At the r2SCAN+rVV10 level, orthorhombic BiSbSe3 shows a field gradient Vzz (Bi) of 11.2 ×10²¹ V/m², a field gradient's asymmetry (Bi) of 0.47, a quadrupole coupling size (Bi) of 114 MHz, a highest NQR line (Bi) of 18.7 MHz, a field gradient Vzz (Sb) of -19.1 ×10²¹ V/m² and a field gradient's asymmetry (Sb) of 0.01. According to r2SCAN+rVV10, the (131) surface of monoclinic BaSr5Te6 (space group C2/m, no. 12) (top layer BaSr5Te6, then BaSr5Te6) has an outer atoms move out from slab middle (Te) of 0.05 Å, an outer atoms move out from slab middle (Sr) of -0.11 Å and an outer atoms move out from slab middle (Ba) of 0.04 Å. At the r2SCAN meta-GGA level, Ba3PbCl4F4 (space group P4mm) shows an electrons per atom (filled shells, Ba 5p) of 6.0, a band centre from the valence band top (filled shells, Ba 5p) of -9.89 eV, an electrons per atom (filled shells, Pb 6s) of 1.9, a band centre from the valence band top (filled shells, Pb 6s) of -5.09 eV, an electrons per atom (filled shells, Pb 6p) of 0.8 and a band centre from the valence band top (filled shells, Pb 6p) of -2.50 eV. According to HSE06 hybrid DFT, monoclinic CdMg2Se4Zn (space group Cm, no. 8) has a lowest optical phonon at the zone centre (negative if imaginary) of 44.24 cm⁻¹. According to r2SCAN meta-GGA, Zn2AlO2N (space group Cmc21) has a static permittivity of 8.9. According to DFT-LDA, monoclinic BiSe4V (space group C2/m, no. 12) (in the unit cell of BiTaSe4) has a density of states within about 0.2 eV of the Fermi level of 0.691 states/eV per atom, a spin polarisation near the Fermi level of 51.09 % and a largest spin moment on one atom of 0.589 μB. According to r2SCAN+rVV10, rhombohedral CuK3Te2 (space group R-3c, no. 167) has a nearest neighbours (Cu–Te) of 2.42 Å and a nearest neighbours (K–Te) of 3.47 Å. At the r2SCAN+rVV10 level, Fd-3m LaRh2(111) on Fm-3m Au(111), fit 2 shows a work of separation of 2.72 J/m², a shortest distance across of 2.68 Å and a contact potential of -2.18 eV. According to r2SCAN meta-GGA, chalcopyrite silver gallium telluride has a strain at the best match to Si(001) that keeps its symmetry of 14.5 %, a smallest cell that fits Si(001) within 2% of 207 Å², a strain at the best simple match to Si(001) that keeps its symmetry of 14.47 % and a strain at the best simple match to Si(001) of 14.5 %. According to HSE06 + SOC, mobile electrons in tetragonal GeO8Zr3 (space group I-42m, no. 121) has a Seebeck coefficient at 900 K (doping 1e+18 per cm³) of -812 μV/K, a Seebeck coefficient at 900 K (doping 1e+19 per cm³) of -614 μV/K, a Seebeck coefficient at 900 K (doping 1e+20 per cm³) of -416 μV/K and a Seebeck coefficient at 900 K (doping 1e+21 per cm³) of -224 μV/K. According to r2SCAN+U, tetragonal CaCuMg6O8 (space group P4/mmm, no. 123) has a plasma frequency of 1.29 eV, a rms Fermi velocity of 4.00 ×10⁵ m/s, a resistivity times mean free path of 121 ×10⁻¹⁶ Ω m², a lowest plasma frequency of 0.17 eV, a highest plasma frequency of 1.58 eV and a resistivity times mean free path along best axis of 81.3 ×10⁻¹⁶ Ω m². According to HSE06 hybrid DFT, hexagonal MgBe4C2HF (space group P63mc, no. 186) has a computed band gap of 0.49 eV. At the r2SCAN with HSE06 band edges level, a Be antisite on the Al site in hexagonal AlBeLa3S7 (space group P63, no. 173) (growth conditions giving the lowest defect formation energy) shows a formation energy with Fermi level at valence band top (charge +1) of 1.32 eV, a formation energy with Fermi level at valence band top (charge 0) of 1.45 eV and a formation energy with Fermi level at valence band top (charge -1) of 1.69 eV. According to r2SCAN + SOC, monoclinic Al(HPO4)(H2PO4)·4H2O (space group P21, no. 4) has a valence spin splitting of 2 meV and a conduction spin splitting of 0.00 meV. At the r2SCAN meta-GGA level, tetragonal Al4Ba (space group I4/mmm, no. 139) shows a density of 3.45 g/cm³, an energy above competing phases of -106 meV/atom, a cohesive energy of 3.56 eV/atom and a states at Fermi level of 0.23 per eV per atom. Measurements on it find a density of 3.54 g/cm³ (X-ray density). At the r2SCAN+D4 level, Y2C electride (space group R-3m) shows a net moment of 0.10 μB per atom. At the r2SCAN meta-GGA level, monoclinic CuIn6Rh5 (space group P2/m, no. 10) shows a unscreened plasma energy of free electrons of 4.73 eV, a least unscreened plasma energy over polarisations of 3.83 eV, a lowest plasmon of 12.23 eV, a plasmonic quality −ε1/ε2 at 633 nm of 0.13, a sunlight absorbed by an opaque piece of 43 % and a daylight through a 10 nm film of 37 %. According to r2SCAN+rVV10, monoclinic C10H6ClNO2 (space group P21/c, no. 14) has a volume of 10.7 Å³ per atom. At the r2SCAN + SOC level, electrons in NaGaGe2O6 (space group C2/c) shows a highest power factor over relaxation time (300 K) of 2.4 ×10¹⁰ W/(m K² s), a highest power factor over relaxation time (600 K) of 6.7 ×10¹⁰ W/(m K² s) and a highest power factor over relaxation time (900 K) of 12 ×10¹⁰ W/(m K² s). At the r2SCAN meta-GGA level, monoclinic Ni7Si3 (space group C2/m, no. 12) shows a width of hyperbolic range of 0.00 eV and a mean interband ε2 from 800 to 2500 nm of 40. According to rev-vdW-DF2, cubic perovskite potassium cobalt trifluoride has a computed least direct gap of 0.53 eV. According to r2SCAN meta-GGA, Cd4BeTe5 (space group I-4) has a shear modulus of 18 GPa and a Young's modulus of 46 GPa. According to r2SCAN meta-GGA, tetragonal Ag2GeMnS4 (space group I-4, no. 82) has an isochoric specific heat at 298 K of 0.387 J/(g K). At the HSE06 + SOC level, holes in Zr2NiP2 (space group P63/mmc) shows a Seebeck coefficient at 300 K (doping 1e+18 per cm³) of -7 μV/K, a Seebeck coefficient at 300 K (doping 1e+20 per cm³) of -5 μV/K and a Seebeck coefficient at 300 K (doping 1e+21 per cm³) of 0 μV/K.